DFT results

Compound & Symmetry & Theory & Result \\
\hline
Mo & Im-3m & DFT-PBE & volume of the unit cell 31.50 Å³; number of atoms in the cell 2 \\
Ti3MoIr2 & Cmmm & OFR2 & volume of the unit cell 177.6 Å³; number of formula units Z 2 \\
MgTl2Te4 & R-3m & r2SCAN+D3(BJ) & volume of the unit cell (hexagonal axes) 738.4 Å³; number of atoms in the cell 21 \\
TiSi2N4 & P-3m1 & hybrid DFT (HSE06) & volume of the unit cell (7 atoms) 76.02 Å³ \\
YOs2 & Fd-3m & PET-OMat-S (machine-learned potential) & volume of the unit cell 436.7 Å³; number of atoms in the cell 24 \\
HfCrN & P4/nmm & hybrid DFT (HSE06) & volume of the unit cell (6 atoms) 70.44 Å³ \\
Al2AsSb & P3m1 & DFT (r2SCAN) & volume of the unit cell 208.7 Å³; number of formula units Z 2; volume per atom 26.09 Å³ \\
Sr2NiH5 & I4mm & DFT (r2SCAN) & volume of the unit cell 206.2 Å³; number of atoms in the cell 16 \\
Zn8Sn15SiO40 & Cm & r2SCANh & volume of the unit cell (128 atoms) 1623 Å³ \\
CsGaSe3 & Cc & DFT-PBEsol & volume of the unit cell 649.0 Å³; number of formula units Z 4 \\
InGaAlAs3 & P3m1 & DFT-PBE & volume of the unit cell 307.1 Å³; number of atoms in the cell 12 \\
alpha-quartz SiO2 & P3121 & Vashishta (force field) & volume of the unit cell 113.0 Å³; number of formula units Z 3 \\
YMnAsN & Pmmn & DFT (r2SCAN) & volume of the unit cell 163.0 Å³; number of formula units Z 2 \\
YMg5Pd & Cmcm & DFT (r2SCAN) & volume of the unit cell (Z = 4) 618.0 Å³ \\
Mn4GaAl & Cmmm & DFT (r2SCAN) & volume of the unit cell 135.9 Å³; number of atoms in the cell 12; volume per atom 11.33 Å³ \\
BaRuIrO6 & P312 & DFT-PBEsol & volume of the unit cell (Z = 1) 132.7 Å³ \\
B2 ZrZn & - & DFT (r2SCAN) & volume of the unit cell (2 atoms) 36.70 Å³ \\
orthorhombic platinum silicide & Pnma & DFT (r2SCAN) & volume of the unit cell 120.9 Å³; number of atoms in the cell 8 \\
FeIn2O5H & P-3m1 & r2SCAN+rVV10 & volume of the unit cell (18 atoms) 202.1 Å³ \\
silicon dicarbodiimide (Si(CN2)2) & P-4n2 & DFT-PBE & volume of the unit cell (14 atoms) 283.9 Å³; volume per atom 20.28 Å³ \\
Ti2V2WMo & C2/m & DFT-PBE & volume of the unit cell 191.9 Å³; number of formula units Z 2 \\
Ti2Ga3 & P4/m & DFT (r2SCAN) & volume of the unit cell (Z = 2) 154.9 Å³ \\
C12H34Cl2N4O2P2Pt & P-1 & r2SCAN+rVV10 & volume of the unit cell 523.8 Å³; number of formula units Z 1; volume per atom 9.190 Å³ \\
PdFe2 & C2/c & DFT-PBEsol & volume of the unit cell 151.8 Å³; number of formula units Z 4 \\
Ba2PbZr3O9 & C2 & SevenNet-l3i5 (machine-learned potential) & volume of the unit cell (30 atoms) 461.8 Å³ \\
thallium aluminum molybdate (TlAlMo2O8) & P-3m1 & DFT (r2SCAN) & volume of the unit cell 197.5 Å³; number of formula units Z 1 \\
dimolybdenum nitride (Mo2N) & I4_1/amd & hybrid DFT (HSE06) & volume of the unit cell (Z = 4) 140.6 Å³ \\
PtPdSi2 & Pmc2_1 & DFT-PBEsol & volume of the unit cell 117.6 Å³; number of atoms in the cell 8 \\
Ca3LaIr8 & P3m1 & DFT (r2SCAN) & volume of the unit cell 217.1 Å³; number of atoms in the cell 12 \\
titanium ditelluride (TiTe2) & Fd-3m & CHGNet 0.3.0 (machine-learned potential) & volume of the unit cell (Z = 16) 1402 Å³ \\
SrOCl & C2/m & HSE06+D3 & volume of the unit cell (Z = 4) 251.7 Å³; volume per atom 20.97 Å³ \\
ZrTiB4 & Pmmm & DFT (r2SCAN) & volume of the unit cell 56.76 Å³; number of formula units Z 1; volume per atom 9.460 Å³ \\